r2SCAN meta-GGA gives GaZr6Sb2 (P-62m, hexagonal) a unit-cell volume (Z = 1) of 198.4 Å³.
r2SCAN meta-GGA gives Zn3MgO4 (I4/mmm, tetragonal) a unit-cell volume (16 atoms) of 153.9 Å³.
optB86b-vdW predicts that MoBa2O5 (P4mm, tetragonal) has a unit-cell volume of 139.6 Å³ and a number of atoms in the cell of 8.
DFT-LDA predicts that BAlP2 (R3m, rhombohedral) has a unit-cell volume (hexagonal axes, 12 atoms) of 185.9 Å³ and a volume per atom of 15.49 Å³.
DFT (PBEsol) predicts that Nb6BaS8 (P-6, hexagonal) has a unit-cell volume of 265.5 Å³ and a number of formula units Z of 1.
BEEF-vdW predicts that In3LaY2Ga3 (Amm2) has a unit-cell volume of 443.4 Å³ and a number of atoms in the cell of 18.
DFT (PBEsol) gives B2 AgSc (Pm-3m, cubic) a unit-cell volume of 38.69 Å³ and a number of atoms in the cell of 2.
PET-OMAD-S+D3(BJ) (machine-learned potential) gives CdZnS2 (P-4m2) a unit-cell volume of 84.86 Å³, a number of atoms in the cell of 4 and a volume per atom of 21.21 Å³.
B3LYP predicts that Zn8Cu16LaGe7S31Br (Cm, monoclinic) has a unit-cell volume (Z = 2) of 2615 Å³ and a volume per atom of 20.43 Å³.
r2SCAN meta-GGA predicts that Sc3Zr3MnAs2 (P-62m) has a unit-cell volume (Z = 1) of 183.5 Å³.
SevenNet-0 (machine-learned potential) predicts that Mg2ZrTiN4 (P2/m) has a unit-cell volume of 87.79 Å³ and a number of formula units Z of 1.
r²SCAN+D4 gives NbTe5 (Cmcm, orthorhombic) a unit-cell volume (Z = 4) of 785.5 Å³ and a volume per atom of 32.73 Å³.
r²SCAN+U gives Cu8NiTa10F60 (Im-3m) a unit-cell volume (158 atoms) of 5272 Å³.
DFT (PBE) gives β1-NiZn (P4/mmm) a unit-cell volume of 24.11 Å³ and a number of atoms in the cell of 2.
PET-OMat-S+D3(BJ) (machine-learned potential) gives AlLuBr4Cl2 (C2, monoclinic) a unit-cell volume of 451.6 Å³ and a number of atoms in the cell of 16.
vdW-DF-cx gives β-MoMgO4 a unit-cell volume of 650.4 Å³ and a number of formula units Z of 8.
DFT (PBEsol) gives Hf3W (Immm) a unit-cell volume of 158.6 Å³, a number of atoms in the cell of 8 and a volume per atom of 19.82 Å³.
HSE06 hybrid DFT gives DyCsO2 (P63/mmc, hexagonal) a unit-cell volume (Z = 2) of 147.0 Å³.
DFT (PBEsol) predicts that In2Ba6KO6 (I4/mmm, tetragonal) has a unit-cell volume of 688.8 Å³ and a number of atoms in the cell of 30.
BLYP gives AgIO3 (Pca21) a unit-cell volume of 744.8 Å³ and a number of atoms in the cell of 40.
r²SCAN+rVV10 gives VS (C2/m) a unit-cell volume (32 atoms) of 507.5 Å³ and a volume per atom of 15.86 Å³.
MACE-MPA-0 (machine-learned potential) predicts that NaLiNb2O6 (R3) has a unit-cell volume (hexagonal axes, 30 atoms) of 378.0 Å³.
r2SCAN meta-GGA gives LiOH·H2O (C2/m, monoclinic) a unit-cell volume (24 atoms) of 179.5 Å³.
DFT (PBE) predicts that tetragonal PbTiO3 (P4mm) has a unit-cell volume of 70.27 Å³, a number of formula units Z of 1 and a volume per atom of 14.05 Å³.